{"formula": "CuLa₂Si₂", "sg": "C2/m", "xc": "PET-OMAD-S (machine-learned potential)", "cell volume (20 atoms) [Å³]": 432.9}